Simulation summary

Compound & Space group & Method & Result \\
\hline
Cd$_{2}$Mg$_{2}$SeS$_{3}$ & Pmm2, no. 25 & r2SCAN meta-GGA & cell volume 157.8 Å³; number of formula units Z 1; volume per atom 19.73 Å³ \\
Hg$_{2}$Mg$_{4}$TeS$_{5}$ & P1, no. 1 & HSE06 hybrid DFT & cell volume 302.8 Å³; number of formula units Z 1 \\
AlNbBi2Cl2 & P2/m & r2SCAN+rVV10 & cell volume (Z = 1) 151.4 Å³ \\
CaP$_{2}$Br$_{2}$ & P2$_{1}$, no. 4 & r2SCAN+rVV10 & cell volume 552.0 Å³; number of atoms in the cell 20 \\
FeBPO4(OH)2 & P3221 & r2SCAN+U & cell volume (Z = 6) 627.0 Å³ \\
Sr3Ge7Si5O27 & P1 & HSE06 hybrid DFT & cell volume (42 atoms) 542.2 Å³ \\
Ti$_{3}$Nb$_{2}$N$_{5}$ & I4/mmm, no. 139 & MACE-MPA-0 (machine-learned potential) & cell volume (Z = 2) 202.8 Å³ \\
NbSrO$_{3}$ & I4/mcm, no. 140 & DFT (PBE) & cell volume (Z = 4) 267.0 Å³; volume per atom 13.35 Å³ \\